CoPtSi2 (Pmn21) by PBEsol -> unit cell volume (8 atoms) 105.4 Å³
SiO2 (P6322) by PET-OMat-S (machine-learned potential) -> unit cell volume (12 atoms) 194.1 Å³, volume per atom 16.17 Å³